Simulation summary

- ordered Hf₀.₂₅Zr₀.₇₅Si in Pm: PET-OMat-S (machine-learned potential) shear modulus (Hill average) 87.17 GPa, Young's modulus (Hill average) 216.8 GPa
- CMoN₂Ti₂ in I4mm: PET-OMat-S (machine-learned potential) shear modulus (Hill average) 144.2 GPa, Young's modulus (Hill average) 367.9 GPa, elastic constant C11 489.1 GPa, elastic constant C12 233.4 GPa, elastic constant C13 136.4 GPa, elastic constant C33 481.4 GPa